Computed values

Formula & Symmetry & Functional & Result \\
\hline
Y6As5 & C2/m & r²SCAN+rVV10 & ρλ figure of merit along the worst transport axis 46.3 ×10⁻¹⁶ Ω m² \\
Ba2ZnGe3 & Fmmm & DFT-r2SCAN & ρλ figure of merit along the worst transport axis 101 ×10⁻¹⁶ Ω m² \\
AgAu7Ga2Sn2 & I4/mmm & DFT-r2SCAN & ρλ figure of merit along the worst transport axis 37.0 ×10⁻¹⁶ Ω m² \\
TaMo9 & P21/m & DFT-r2SCAN & ρλ figure of merit along the worst transport axis 8.32 ×10⁻¹⁶ Ω m² \\
Ca3ScAl8 & R3m & DFT-r2SCAN & ρλ figure of merit along the worst transport axis 16.1 ×10⁻¹⁶ Ω m² \\
MnCoB & Pmma & DFT-r2SCAN & ρλ figure of merit along the worst transport axis 21.9 ×10⁻¹⁶ Ω m²; spin polarization of the current 57 % \\
NaPd3Sn2 & P6mm & DFT-r2SCAN & ρλ figure of merit along the worst transport axis 24.0 ×10⁻¹⁶ Ω m² \\
Ti3CoIr2 & P4/mmm & DFT-r2SCAN & ρλ figure of merit along the worst transport axis 14.2 ×10⁻¹⁶ Ω m²; spin polarization of the current -4 % \\
NiRh6Al5 & Cmmm & DFT-r2SCAN & ρλ figure of merit along the worst transport axis 56.0 ×10⁻¹⁶ Ω m² \\
Sr6Ag3Au & P21/m & DFT-r2SCAN & ρλ figure of merit along the worst transport axis 43.1 ×10⁻¹⁶ Ω m² \\
Mg8Cu2Au & C2/m & DFT-r2SCAN & ρλ figure of merit along the worst transport axis 14.7 ×10⁻¹⁶ Ω m² \\
MoSn2 & P6222 & DFT-r2SCAN & ρλ figure of merit along the worst transport axis 61.9 ×10⁻¹⁶ Ω m² \\